crystal  symmetry  case  functional  remark  result
dinickel silicide (100) (Co2Si type) covered by chromium (110)  -  -  r²SCAN+rVV10  -  interfacial cleavage energy 4.35 J/m²; work of adhesion (capped at twice the metal surface energy) 4.35 J/m²; Young's contact angle 67 degrees; interfacial distance 1.80 Å
Cu4Zn5  I4/mmm, #139  +2% biaxial strain in the (001) plane  PBEsol  -  volume 12.6 Å3/atom
K5CoSeO2  P4/mmm, #123  As_Se, 1 in 4  r²SCAN+rVV10  doubtful: it includes the strain energy of another functional's geometry  substitutional energy 2.54 eV
NaTaSeS  P63mc, #186  -  r2SCAN  -  effective mass of electrons 0.54 m_e
La2Ni2Al3  C2/m, #12  -  r2SCAN  -  EFG tensor eigenvalue Vzz for La -21.6 ×10²¹ V/m²; La-site field-gradient asymmetry parameter 0.94; La quadrupolar coupling constant CQ (absolute value) 107 MHz; highest ν_NQR(La) 20.9 MHz; EFG tensor eigenvalue Vzz for Ni 2.31 ×10²¹ V/m²; Ni-site field-gradient asymmetry parameter 0.20
LiScTl2  P4/mmm, #123  -  r2SCAN  -  hyperbolic bandwidth 0.00 eV; ⟨ε2^inter⟩ (800–2500 nm) 23
CmIn  P4/mmm  -  r2SCAN  -  400–700 nm absorption cross section per volume of a sphere in water in the small-particle limit 16 μm²/μm³; 700–1350 nm absorption cross section per volume of a sphere in water in the small-particle limit 5.3 μm²/μm³
SrAgAl2  Cmcm, #63  -  r2SCAN  -  interband ε2 at 0.5 eV 42; interband ε2 at 0.75 eV 36; interband ε2 at 1 eV 23; interband ε2 at 1.25 eV 18; interband ε2 at 1.5 eV 15; interband ε2 at 2 eV 14
Mg2Zr3Pd3  P63/mcm  -  r2SCAN  -  G 22.6 GPa; Young modulus 63.5 GPa; Poisson's ratio σ 0.41; ρ 7.07 g/cm3; bulk modulus 113 GPa; universal anisotropy index (5G_V/GR + KV/KR − 6) 3.0
Cu4ZnS4  I-42m, #121  -  r2SCAN  -  interband ε2 at 3 eV 3.0; interband ε2 at 5 eV 5.0
P-4m2 AlInAs2(001) [zincblende (100)] on I-42d CdGeAs2(100), fit 4  -  -  r²SCAN+rVV10  not checked against measurements  barrier height for holes going from AlInAs2 to CdGeAs2 -0.26 eV; barrier height for electrons going from CdGeAs2 to AlInAs2 0.75 eV
BeNa2SiTeSe3  P1  -  HSE06  -  computed energy band gap 3.32 eV
In4As3P  Pmm2  (001) surface, ending in In over 2 As, from the bulk band edges  HSE06  -  conduction band minimum below the vacuum level 4.44 eV
Al2BPAs2  P3m1  at 12 GPa  r2SCAN  -  a-axis length 3.600 Å; c 9.156 Å; ρ 3.969 g/cm3; mean nearest-neighbour distance 2.181 Å; shortest center-to-vertex distance in the P coordination polyhedron 2.150 Å; longest center-to-vertex distance in the P coordination polyhedron 2.286 Å
B-type aluminum metaphosphate  -  -  r2SCAN  -  C44 63.1 GPa; C55 45.4 GPa; C66 36.8 GPa; C15 -0.7 GPa; C25 -2.0 GPa; C35 -9.9 GPa
Ca2Ti2SnO8  C2/m, #12  +3% uniaxial strain along [001], other dimensions held  r2SCAN  doubtful: two programs disagree under PBEsol  E_strain 9.284 meV per atom
C16H14IN3O2  P1, #1  -  r²SCAN+rVV10  -  E_hull 306 meV per atom; atomisation energy per atom 4.97 eV per atom; ρ 1.84 g/cm3; heat of formation with spin-orbit effects included -0.039 eV per atom
Li3LuAs2  P-3m1, #164  -  PBEsol  -  min. optical phonon freq. at Γ (imag. as negative) 111.9 cm⁻¹
Ti2Si2AsSe  P4mm, #99  -  r2SCAN  -  EF-referenced center of mass of the occupied As 4p partial DOS -2.93 eV; Se 4p electron count per atom (filled states) 4.4; EF-referenced center of mass of the occupied Se 4p partial DOS -4.11 eV
In3Ga2AsSb4  Imm2, #44  (100) face, 6.7 Å film  r2SCAN  -  surface formation energy 0.53 J/m²
Zn6InGa2  P4/mmm, #123  -  r2SCAN  -  unscreened Drude plasma frequency ħω_p 8.62 eV; minimum unscreened plasma energy over polarizations 8.30 eV; lowest-energy plasmon 12.37 eV; negative of the ratio of the real to the imaginary part of the permittivity at 633 nm 1.4; solar absorptance αs (opaque) 15 %; luminous transmittance T_lum for a 10 nm thin film 13 %
YTiSbO6  P312, #149  -  r2SCAN  -  maximum squared thickness-shear coupling factor 0.4 %; highest transverse thin-film piezoelectric coefficient e31,f 0.39 C/m2; highest piezoelectric harvester figure of merit 0.79 GPa
Mn3AlC2  P63/mmc, #194  -  r2SCAN  -  normalized volume derivative of the magnetic moment, (V/M)(dM/dV) 1.00; bulk modulus 176 GPa
CaCu2F6  C2/m, #12  -  r²SCAN+U  -  average QTAIM charge of Ca 1.71 e; average QTAIM charge of Cu 1.44 e; average QTAIM charge of F -0.77 e